Within DFT (PBEsol), InMnP [P4/nmm] is found to have a cell volume per atom of 15.4 Å³ per atom.